We ran r2SCAN meta-GGA on amorphous Mg53Si47 oxide (remark: a learned potential made the glass) and found that its calculated gap with tail states is 4.436 eV.
When amorphous silicon aluminum yttrium oxynitride (Al/(Si+Al+Y) = 0.37, Y/(Si+Al+Y) = 0.17, N/(N+O) = 0.07) is calculated with HSE06 hybrid DFT (remark: a learned potential made the glass), the calculated gap with tail states is 4.856 eV.
When a-Si₀.₄₉Y₀.₂₉Sc₀.₂₂O₁.₇₅ is calculated with HSE06 hybrid DFT (remark: a learned potential made the glass), the calculated gap with tail states is 5.873 eV.
When amorphous Si82Y18 oxynitride with 40% N is calculated with HSE06 hybrid DFT (remark: a learned potential made the glass), the calculated gap with tail states is 4.412 eV.
When amorphous La55Si45 oxynitride with 29% N is calculated with r2SCAN meta-GGA (remark: a learned potential made the glass), the calculated gap with tail states is 3.177 eV.
When amorphous magnesium silicon oxynitride (Si/(Mg+Si) = 0.35, N/(N+O) = 0.4) is calculated with HSE06 hybrid DFT (remark: a learned potential made the glass), the calculated gap with tail states is 3.56 eV.
We ran HSE06 hybrid DFT on amorphous silicon aluminum oxynitride (Al/(Si+Al) = 0.12, N/(N+O) = 0.07) (remark: a learned potential made the glass) and found that its calculated gap with tail states is 5.504 eV.
We ran HSE06 hybrid DFT on a-Si₀.₇₄Y₀.₂₁Ti₀.₀₅O₁.₉ (remark: a learned potential made the glass) and found that its calculated gap with tail states is 5.064 eV.
When a-Si₀.₇₂Y₀.₂₈O₁.₈₆ is calculated with r2SCAN meta-GGA (remark: a learned potential made the glass), the calculated gap with tail states is 4.821 eV.
When amorphous Si88Sr12 oxide is calculated with HSE06 hybrid DFT (remark: a learned potential made the glass), the calculated gap with tail states is 5.815 eV.
When amorphous Si56La27Al17 oxide is calculated with HSE06 hybrid DFT (remark: a learned potential made the glass), the calculated gap with tail states is 5.486 eV.
When amorphous silicon aluminum yttrium oxynitride (Al/(Si+Al+Y) = 0.27, Y/(Si+Al+Y) = 0.14, N/(N+O) = 0.18) is calculated with HSE06 hybrid DFT (remark: a learned potential made the glass), the calculated gap with tail states is 4.698 eV.
We ran HSE06 hybrid DFT on a-Si₀.₅₅Y₀.₃₈Al₀.₀₇O₁.₇₈ (remark: a learned potential made the glass) and found that its calculated gap with tail states is 5.745 eV.
We ran HSE06 hybrid DFT on amorphous silicon yttrium oxynitride (Y/(Si+Y) = 0.44, N/(N+O) = 0.27) (remark: a learned potential made the glass) and found that its calculated gap with tail states is 4.504 eV.
We ran r2SCAN meta-GGA on amorphous Si50La30Ta20 oxide (remark: a learned potential made the glass) and found that its calculated gap with tail states is 4.158 eV.
When amorphous silicon yttrium titanium oxynitride (Y/(Si+Y+Ti) = 0.39, Ti/(Si+Y+Ti) = 0.1, N/(N+O) = 0.37) is calculated with HSE06 hybrid DFT (remark: a learned potential made the glass), the calculated gap with tail states is 3.619 eV.